Formula; Symmetry; Method; Elastic Debye temperature [K]
RhSi2; Fm-3m, #225; vdW-DF2; 150.1
Lu2Cu2SrPbSe6; Amm2; DFT (PBEsol); 173.3
BaScAgTe3; Cmcm; PET-MAD-S 1.6 (machine-learned potential); 196.8
Cd2Zn; C2/m, #12; hybrid DFT (HSE06); 133.4